Calculated properties

Crystal  Symmetry  Theory  Result
ClO₁₂Pb₅V₃  P6₃/m  r2SCAN meta-GGA  Pb 6s PDOS per atom integrated over occupied states 1.9; normalized first moment of the occupied Pb 6s projected density of states about the VBM -5.43 eV; Pb 6p PDOS per atom integrated over occupied states 0.8; normalized first moment of the occupied Pb 6p projected density of states about the VBM -3.35 eV; V 3d PDOS per atom integrated over occupied states 3.0; normalized first moment of the occupied V 3d projected density of states about the VBM -3.47 eV
C₁₀H₁₄B₂Cl₄CuN₂O₄  P1̄  r2SCAN+rVV10  N 2p PDOS per atom integrated over occupied states 3.4; normalized first moment of the occupied N 2p projected density of states about the VBM -7.46 eV; H 1s PDOS per atom integrated over occupied states 0.6; normalized first moment of the occupied H 1s projected density of states about the VBM -7.04 eV; Cu 3d PDOS per atom integrated over occupied states 9.3; normalized first moment of the occupied Cu 3d projected density of states about the VBM -1.89 eV
BGa₂Ni₆  Fm3̄m  r2SCAN meta-GGA  B 2p PDOS per atom integrated over occupied states 2.7; centroid of the occupied B 2p PDOS (E_F = 0) -5.30 eV
Ba₄O₁₂Ta₂W  R3m  r2SCAN meta-GGA  Ba 5p PDOS per atom integrated over occupied states 5.9; normalized first moment of the occupied Ba 5p projected density of states about the VBM -10.25 eV; Ta 5d PDOS per atom integrated over occupied states 2.5; normalized first moment of the occupied Ta 5d projected density of states about the VBM -3.11 eV; W 5d PDOS per atom integrated over occupied states 3.1; normalized first moment of the occupied W 5d projected density of states about the VBM -4.12 eV
Sc2I2Cl  C2/m  r2SCAN+rVV10  Sc 3d PDOS per atom integrated over occupied states 1.8; normalized first moment of the occupied Sc 3d projected density of states about the VBM -1.89 eV; I 5p PDOS per atom integrated over occupied states 5.3; normalized first moment of the occupied I 5p projected density of states about the VBM -3.70 eV; Cl 3p PDOS per atom integrated over occupied states 5.4; normalized first moment of the occupied Cl 3p projected density of states about the VBM -5.88 eV
LaRbSe₄  P4/nbm  r2SCAN+rVV10  Rb 4p PDOS per atom integrated over occupied states 6.0; normalized first moment of the occupied Rb 4p projected density of states about the VBM -11.06 eV; La 5d PDOS per atom integrated over occupied states 1.8; La 4f PDOS per atom integrated over occupied states 0.2; normalized first moment of the occupied La 4f projected density of states about the VBM -1.65 eV; Se 4p PDOS per atom integrated over occupied states 4.5
Sr2Cu4Ga3Sn  P-4m2  r2SCAN meta-GGA  Cu 3d PDOS per atom integrated over occupied states 9.7; centroid of the occupied Cu 3d PDOS (E_F = 0) -3.23 eV; Ga 4s PDOS per atom integrated over occupied states 1.5; centroid of the occupied Ga 4s PDOS (E_F = 0) -6.22 eV; Ga 4p PDOS per atom integrated over occupied states 2.7; centroid of the occupied Ga 4p PDOS (E_F = 0) -2.40 eV
MnMo₆Te₆  C2/m  r2SCAN+rVV10  Mn 3d PDOS per atom integrated over occupied states 5.4; centroid of the occupied Mn 3d PDOS (E_F = 0) -3.96 eV; Mo 4d PDOS per atom integrated over occupied states 5.2; centroid of the occupied Mo 4d PDOS (E_F = 0) -2.88 eV; Te 5s PDOS per atom integrated over occupied states 1.8; centroid of the occupied Te 5s PDOS (E_F = 0) -11.77 eV
K3CuF6  P-1  r2SCAN meta-GGA  K 3p PDOS per atom integrated over occupied states 6.0; normalized first moment of the occupied K 3p projected density of states about the VBM -10.06 eV; Cu 3d PDOS per atom integrated over occupied states 8.7; normalized first moment of the occupied Cu 3d projected density of states about the VBM -2.96 eV; F 2p PDOS per atom integrated over occupied states 5.7; normalized first moment of the occupied F 2p projected density of states about the VBM -1.59 eV
GdCo3P2  Pmmn  r2SCAN meta-GGA  P 3p PDOS per atom integrated over occupied states 3.7; centroid of the occupied P 3p PDOS (E_F = 0) -5.00 eV
As₃La₂Ni₄Sb  P4̄m2  r2SCAN meta-GGA  La 5d PDOS per atom integrated over occupied states 2.3; La 4f PDOS per atom integrated over occupied states 0.2; centroid of the occupied La 4f PDOS (E_F = 0) -1.89 eV; Ni 3d PDOS per atom integrated over occupied states 8.9; centroid of the occupied Ni 3d PDOS (E_F = 0) -1.96 eV; Sb 5s PDOS per atom integrated over occupied states 1.5
C14H15N3O4  P-1  r2SCAN+rVV10  C 2p PDOS per atom integrated over occupied states 2.7; normalized first moment of the occupied C 2p projected density of states about the VBM -5.68 eV; H 1s PDOS per atom integrated over occupied states 0.6; normalized first moment of the occupied H 1s projected density of states about the VBM -6.71 eV; O 2p PDOS per atom integrated over occupied states 4.6; normalized first moment of the occupied O 2p projected density of states about the VBM -4.59 eV